DFT results

When VRh3 (space group Pm-3m) (+0.8% biaxial strain in the (001) plane) is calculated with PET-MAD-S 1.6 (machine-learned potential), the energy difference ΔE with respect to the unstrained lattice is 1.966 meV per atom and the average in-plane stress (tensile positive) is 2.962 GPa. We ran CHGNet 0.3.0 (machine-learned potential) on KSmO2 (space group R-3m) (+0.75% uniaxial strain along [11-20]) and found that its energy difference ΔE with respect to the unstrained lattice is 0.474 meV per atom and its stress along the uniaxial loading direction (positive for tension) is 1.020 GPa. We ran PET-OMAD-S+D3(BJ) (machine-learned potential) on CdI2-type SiS2 (space group P-3m1) (+2.25% uniaxial strain along [11-20]) and found that its energy difference ΔE with respect to the unstrained lattice is 4.965 meV per atom and its stress along the uniaxial loading direction (positive for tension) is 4.199 GPa. When WBa$_{2}$O$_{5}$ (space group Pnma, #62) (+2.4% [100] uniaxial strain) is calculated with DFT (PBEsol), the energy difference ΔE with respect to the unstrained lattice is 2.469 meV per atom and the stress along the uniaxial loading direction (positive for tension) is 2.041 GPa. We ran hybrid DFT (HSE06) on Ni$_{4}$Sr$_{3}$BaSi$_{4}$ (space group I4mm, #107) (biaxially strained by +2.25% in the (100) plane) (remark: doubtful) and found that its energy difference ΔE with respect to the unstrained lattice is 4.872 meV per atom. We ran MACE-MPA-0 (machine-learned potential) on MgSnPbTe$_{3}$ (space group Imm2, #44) (biaxially strained by +3% in the (100) plane) and found that its energy difference ΔE with respect to the unstrained lattice is 11.88 meV per atom and its average in-plane stress (tensile positive) is 1.890 GPa. When MoSeTe (space group R3m, #160) (biaxially strained by +1.5% in the (0001) plane) is calculated with r2SCAN+rVV10, the energy difference ΔE with respect to the unstrained lattice is 5.502 meV per atom and the average in-plane stress (tensile positive) is 2.603 GPa. When AgAlS$_{2}$ (silver aluminum disulfide) (space group R$\bar{3}$m, #166) (-3.6% strain along the [1$\bar{1}$00] axis, no transverse cell relaxation) is calculated with DFT (PBEsol), the energy difference ΔE with respect to the unstrained lattice is 9.674 meV per atom and the stress along the uniaxial loading direction (positive for tension) is -4.501 GPa. When GaO (gallium(II) oxide) (space group Imm2, #44) (-1% [010] uniaxial strain) is calculated with MACE-MPA-0 (machine-learned potential), the energy difference ΔE with respect to the unstrained lattice is 0.480 meV per atom and the stress along the uniaxial loading direction (positive for tension) is -0.966 GPa. When AgLaOSe (space group P4/nmm, #129) (-1% [001] uniaxial strain) is calculated with MACE-MPA-0 (machine-learned potential), the energy difference ΔE with respect to the unstrained lattice is 0.351 meV per atom and the stress along the uniaxial loading direction (positive for tension) is -0.564 GPa. When Ir$_{2}$FeCr (space group Pmmm, #47) (biaxially strained by +1% in the (001) plane) is calculated with MACE-MPA-0 (machine-learned potential), the energy difference ΔE with respect to the unstrained lattice is 4.724 meV per atom and the average in-plane stress (tensile positive) is 5.525 GPa. When GeSc$_{2}$Te$_{4}$ (space group R$\bar{3}$m, #166) (biaxially strained by +1.5% in the (0001) plane) is calculated with DFT (LDA), the energy difference ΔE with respect to the unstrained lattice is 3.229 meV per atom and the average in-plane stress (tensile positive) is 1.273 GPa.